Simulation summary

NaCrGe2O6 in C2/c
functional: r2SCAN+U
remark: the magnetic order is undecided
net spin moment: 0.3 μ_B/atom

A-type lanthana, Ge_La-Ge_La
functional: r²SCAN
metastable (2+/+) double donor level above the valence band: 2.74 eV
metastable (+/0) donor level above the valence band: 1.66 eV
metastable (0/-) acceptor level above the valence band: 3.63 eV
metastable (-/2-) double acceptor level above the valence band: 2.15 eV

C₁₃H₂₁Cl₂FN₂Pd in P1̄
functional: r2SCAN with spin–orbit coupling
hole-band spin splitting: 0.00 meV
spin-splitting coefficient α_VB: 0.00 eV Å
CB spin splitting: 0.00 meV
linear spin-splitting coefficient of the conduction band: 0.00 eV Å

InAu₂AsS₄ in P1
functional: GGA-PBEsol
wavenumber of the lowest-lying optical phonon at the Brillouin zone centre (negative if imaginary): 29.77 cm^-1
average high-frequency dielectric constant: 9.264
isotropically averaged refractive index n(λ → ∞): 3.044

Ni₂AuSe₄ in P1̄
functional: r²SCAN
G: 10.6 GPa
modulus of elasticity: 28.7 GPa
lateral contraction ratio ν: 0.35
volumetric mass density: 6.85 g/cc
bulk modulus under hydrostatic loading: 12.8 GPa
universal elastic anisotropy (A_U): 15

Na₂NbI₆ in R3̄
functional: r2SCAN+rVV10
interlayer slip barrier per unit area: 1.89 meV/Å^2

calcium chromate(V) (Ca₃Cr₂O₈) in C2
functional: r2SCAN+U
magnetic Curie temperature: 28 K
mean-field transition temperature T_MF: 47 K
Curie-Weiss temperature θ_CW: 47 K
bandwidth of the spin-wave dispersion: 42 meV
spin-wave stiffness constant D: 63 meV Å²
micromagnetic exchange stiffness: 0.31 pJ/m

Y₂CoRuZn in Imm2
functional: r²SCAN
mean Bader charge on yttrium atoms: 1.53 e
mean Bader charge on cobalt atoms: -0.93 e
mean Bader charge on ruthenium atoms: -1.67 e
mean Bader charge on zinc atoms: -0.47 e

Ag₂AlBS₄ in I4̄, point defect Be_B, under the most favorable growth conditions for the defect
functional: r2SCAN with HSE06 band edges
formation energy with the Fermi level at midgap: -0.32 eV

MgCrP2O7 in C2
functional: r2SCAN+U
elastic stiffness constant C44: 95.7 GPa
elastic stiffness constant C55: 75.6 GPa
elastic stiffness constant C66: 47.3 GPa
elastic stiffness constant C15: 16.7 GPa
elastic stiffness constant C25: 29.6 GPa
elastic stiffness constant C35: 40.9 GPa

CsNiRhF₆ in P312
functional: r2SCAN+U shifted to the HSE06 gap
index of refraction at 589 nm for light polarized perpendicular to the c-axis: 1.55
refractive index at 589 nm for light polarized along c: 1.52

CH₃Br in P2₁/c
functional: HISS+SOC
calculated minimum direct energy gap: 6.301 eV
harmonic average of the effective mass of holes over crystal directions: 4.929 mₑ

CaAg₂F₁₂ in P4̄m2
functional: r2SCAN+rVV10
calculated energy gap: 1.4 eV

ordered CdBeS₁.₅Se₀.₅ in Amm2, external pressure of 2.5 GPa
functional: revTPSS
volume: 19 Å³ per atom

CuGa₂Te₄ in P4̄2m
functional: r2SCAN+rVV10
bare plasma frequency ω_pl: 2.85 eV
r.m.s. Fermi speed: 4.24 ×10⁵ m/s
λ × ρ_0: 26.9 ×10⁻¹⁶ Ω m²
min. plasma freq.: 2.22 eV
maximum Drude plasma frequency: 3.11 eV
ρλ product along the best axis: 23.5 ×10⁻¹⁶ Ω m²

Ca₂Pd₂Bi (120) surface in Fdd2
functional: r²SCAN
surface energy γ: 0.7 J m⁻²

Cu₂MnSiTe₄ in I4̄2m
functional: r2SCAN+rVV10 and PBEsol+U
longitudinal e_max: 0.05 C m⁻²
max. longitudinal piezo coefficient d: 0.8 pC/N
maximum shear piezoelectric response d_shear: 1.7 pC/N
magnitude of d_h: 0.0 pC/N
largest longitudinal open-circuit electric field per unit uniaxial stress: 7.3 mV m/N
maximum thickness-mode electromechanical coupling coefficient k_t²: 0.0 %

ordered Mg₀.₅Cd₁.₅Pd₃Si in R3m
functional: BEEF-vdW
volume: 17 Å³ per atom

AgZn₂AlSe₄ in I4̄2m
functional: r²SCAN
volumetric mass density: 5.10 g/cc
ΔE vs. competing phases: 10 meV atom⁻¹
energy of cohesion: 3.22 eV atom⁻¹

FePt2Ga in I4/mmm
functional: PBEsol+SOC
mean density of states in a window of roughly ±0.2 eV centred on E_F: 0.854 states/eV per atom
largest single-site spin moment (m_max): 2.876 μ_B
highest atom-resolved orbital moment m_L in absolute value: 0.039 μ_B

Cs6SrCl8 in R-3
functional: HSE06
calculated lowest direct bandgap: 6.15 eV
calculated band-gap energy (incl. SOC): 6.05 eV

Co₂ScSbO₆ in R3
functional: HSE06
calculated lowest direct bandgap: 3.70 eV
calculated band-gap energy (incl. SOC): 3.65 eV

Tm2O2Te in C2/c
functional: r²SCAN
remark: 4f moments left out
net spin moment: 0.0 μ_B/atom

MnGe₂Se₄ in R3̄m, at a temperature of 300 K
functional: r2SCAN+rVV10
force from third-order IFCs as % of that from second-order IFCs at classical thermal displacements: 21
100 × τ_4ph⁻¹/τ_total⁻¹ for heat-carrying modes: 11
coherence contribution to lattice thermal conductivity in percent: 3